r2SCAN predicts that TiRuCoAl [F4̄3m, #216] has a volume of the unit cell of 207.1 Å³ and a number of atoms in the cell of 16.
r2SCAN gives Rh₅IrAs₃ [Imm2, #44] a volume of the unit cell of 277.4 Å³ and a number of formula units Z of 2.
r2SCAN gives K₂Li₂TiSe₄ [C222, #21] a volume of the unit cell (Z = 2) of 489.3 Å³.
r2SCAN+rVV10 gives DySCl [Pmmn, #59] a volume of the unit cell of 157.7 Å³ and a number of atoms in the cell of 6.
r2SCAN+rVV10 gives C8H15ClN2O [P-1] a volume of the unit cell (54 atoms) of 466.6 Å³.
PBE gives Hf₂RuNi [P4/mmm, #123] a volume of the unit cell of 66.52 Å³, a number of atoms in the cell of 4 and a volume per atom of 16.63 Å³.
r2SCAN gives RbK₄NaO₃ [P4/nmm, #129] a volume of the unit cell (Z = 2) of 364.9 Å³.
PET-OMat-S+D3(BJ) (machine-learned potential) gives InGa₂PAs₂ [I4̄m2, #119] a volume of the unit cell of 284.8 Å³ and a number of atoms in the cell of 12.